First-principles data

| formula | symmetry | method | remark | total magnetic moment per formula unit [μB] |
|---|---|---|---|---|
| tetragonal pentavanadium trisilicide | - | rev-vdW-DF2 | - | 0.00 |
| ilmenite-type magnesium metagermanate | R-3 | HSE06 | - | 0.00 |
| Co1 Hf4 Pd1 | P4/mmm | r2SCAN+SOC | another spin order may be lower | 0.64 |
| Fe1 Ni3 | I4/mmm | r2SCAN | - | 5.03 |
| Ca1 I6 K4 | R-3c | r2SCAN+rVV10 | - | 0.00 |
| Li4 O20 Ti9 | I41/a | r2SCAN+U | - | 0.00 |
| LuVIn | Fmm2 | PBEsol | - | 0.00 |
| H4 Mn1 Pd5 | Cmmm | r2SCAN | - | 0.00 |